Calculated properties

AgIn5Te8 [P-42m] by r2SCAN and r2SCAN+rVV10 => static dielectric constant ε<sub>0</sub> 12.5
NiMg<sub>2</sub>CaGe<sub>3</sub> [C2/m], (20-1)-oriented surface, no spin by r2SCAN => E<sub>surf</sub> 0.59 J m-2
bct Sn [I4/mmm] by PBEsol => elastic constant C<sub>13</sub> 53.10 GPa, elastic constant C<sub>33</sub> 77.43 GPa, elastic constant C<sub>44</sub> 14.08 GPa, Poisson's ratio from the Hill-averaged bulk and shear moduli 0.391, longitudinal acoustic velocity (polycrystalline average) 3.129 km/s, polycrystalline shear wave velocity 1.323 km/s [observed: Sn (I41/amd): longitudinal speed of sound = 3.32 km/s (293 K, isotropic solid), transverse speed of sound = 1670 m/s (298 K, rolled); Sn (beta (white tin), I41/amd): Poisson's ratio = 0.33]
AgBa<sub>2</sub>O<sub>2</sub>F [R-3m] by r2SCAN => average Bader volume of Ag 31.6 Å^3, average Bader volume of Ba 26.5 Å^3, average Bader volume of O 17.0 Å^3, average Bader volume of F 16.8 Å^3
TlAtO<sub>3</sub> [R3m] by r2SCAN => volume per atom 17.5 Å3/atom
Ti3ZnC2 [P63/mmc] by r2SCAN => mean imaginary part of the interband dielectric function from 800 to 2500 nm 35
Bi<sub>2</sub>Ca [Cmcm] by r2SCAN, from the optical spectrum => ħω_p (Drude) 5.06 eV
BaSrP₂O₇ [Pnma] by r2SCAN => energy separation between the two highest valence bands 0.00 eV
Ru<sub>3</sub>K<sub>2</sub>O<sub>8</sub> [C2/m] by r2SCAN shifted to the HSE06 gap => zero-frequency electronic refractive index 2.92, ε<sub>inf</sub> 8.54, index of refraction n for 589 nm light 2.60, long-wavelength birefringence 1.494, refractive-index anisotropy at 589 nm 1.098, photon energy hν at the 1 per micron onset of direct absorption 1.47 eV
Cmcm VB(010) on F-43m AlP(110) by r2SCAN+rVV10 => smallest cross-interface atomic separation 2.15 Å, interface dipole potential step ΔV -1.21 eV
ZnCo<sub>2</sub>Sc<sub>5</sub> [I4/mcm] by r2SCAN => number of electrons outside the atoms per formula unit 0.04
Ba3Ge2Sb2 [Immm] by r2SCAN+rVV10 => density of electronic states at ε<sub>F</sub> 0.44 per eV per atom
Zn<sub>2</sub>HgMg<sub>2</sub>Te<sub>5</sub> [R3m] by MACE-MPA-0 (machine-learned potential) => elastic constant C<sub>44</sub> 12.65 GPa, Poisson's ratio from the Hill-averaged bulk and shear moduli 0.321, longitudinal acoustic velocity (polycrystalline average) 3.352 km/s, polycrystalline shear wave velocity 1.721 km/s, Debye temperature from elastic constants 178.7 K
zinc-blende BN, -1.5% uniaxial strain along [111] by LDA => elastic strain energy 4.629 meV per atom, tension-positive uniaxial stress -16.09 GPa
PdLaAsO [P4/nmm], (001)-oriented surface, outermost layer La, subsurface 2 O and, on the other side, outermost layer As, subsurface 2 Pd by r2SCAN => mean E<sub>surf</sub> 0.98 J m-2, average tensile surface stress (τ<sub>11</sub> + τ<sub>22</sub>)/2 -1.2 N/m
ordered Ba₀.₅Ca₀.₅TiO₃ [Pmm2, #25], (100) in-plane biaxial strain of +1.2% by PBEsol => elastic strain energy 2.283 meV per atom, average in-plane stress (tensile positive) 2.448 GPa
IrNa<sub>2</sub>KN<sub>2</sub> [Pnnm] by r2SCAN => formation energy relative to the convex hull 14 meV per atom, E<sub>coh</sub> per atom 3.46 eV/atom, mass per unit volume 4.33 g/cm3, formation energy with SOC -0.173 eV/atom
Zn2SSe [P3m1], +1% biaxial strain in the (0001) plane by PBEsol => min. optical phonon freq. at Γ (imag. as negative) 61.39 1/cm, isotropic average of the lattice thermal conductivity tensor at room temperature 15.68 W m⁻¹ K⁻¹, phonon thermal conductivity perpendicular to the c-axis at room temperature 15.98 W m⁻¹ K⁻¹, lattice thermal conductivity parallel to c (300 K) 15.09 W m⁻¹ K⁻¹, mean κ<sub>lat</sub> of the monoisotopic crystal at room temperature 16.43 W m⁻¹ K⁻¹
Bi3SbTe6 [R-3m] by r2SCAN+D4 => net magnetization 0.00 μB per atom
CdCa<sub>2</sub>I<sub>2</sub>Br<sub>4</sub> [C2/m] by HSE06+D3(BJ) => volume per atom 32.5 Å3/atom
WRu2Ir [Ama2] by r2SCAN => closest Ru–Ir contact distance 2.69 Å, shortest Ru–Ru bond length 2.69 Å, closest W–Ru contact distance 2.69 Å
AlCo<sub>2</sub>Si [Fm-3m] by r2SCAN, from the optical spectrum => ħω_p (Drude) 5.75 eV
Y6Tl2N [Fm-3m] by r2SCAN => mass per unit volume 6.96 g/cm3, E<sub>compound</sub> − E<sub>competing</sub> phases 78 meV per atom, E<sub>coh</sub> per atom 4.42 eV/atom, density of states at the Fermi energy 0.67 per eV per atom
double perovskite PtMgLa<sub>2</sub>O<sub>6</sub>, at 600 K by r2SCAN => phonon thermal conductivity 2.6 W m⁻¹ K⁻¹, lattice thermal conductivity without isotope scattering 2.6 W m⁻¹ K⁻¹, κ<sub>lat</sub> (grain size 100 nm) 2.1 W m⁻¹ K⁻¹, lattice thermal diffusivity 0.84 mm²/s, C<sub>V</sub> per unit volume 3.11 MJ/(m³ K), C<sub>v</sub>-weighted anharmonic phonon linewidth as % of frequency 4.9